Computed values

According to PET-MAD-S 1.6+D3(BJ) (machine-learned potential), hexagonal CdS has a unit cell volume (Z = 2) of 99.88 Å³.
According to PET-OMat-S (machine-learned potential), TaNb4Ru5 (space group P2/m) has a unit cell volume of 161.0 Å³ and a number of formula units Z of 1.